Simulation summary

formula  symmetry  method  result
AuBeAs  P63mc  PET-MAD-S 1.6 (machine-learned potential)  cell volume V 105.2 Å³; number of formula units Z 2
K2S  Fm-3m  PET-OMAD-S (machine-learned potential)  cell volume V 394.6 Å³; number of atoms in the cell 12
RuAl2Si  Pna21  DFT (r2SCAN)  cell volume V 240.3 Å³; number of atoms in the cell 16
NbRu₂Ta  P4/mmm, no. 123  DFT (r2SCAN)  cell volume V 63.11 Å³; number of formula units Z 1; volume per atom 15.78 Å³
InPd₂Ti  P4/mmm, no. 123  vdW-DF-cx  cell volume V 66.31 Å³; number of formula units Z 1; volume per atom 16.58 Å³
C₄H₄GaI₃N₂  P1̄, no. 2  r2SCAN+rVV10  cell volume V (28 atoms) 535.9 Å³
Hf₂O₈TaW  Cmm2, no. 35  DFT (r2SCAN)  cell volume V (Z = 2) 289.5 Å³
Ta6O  C2/m  DFT (r2SCAN)  cell volume V 227.4 Å³; number of atoms in the cell 14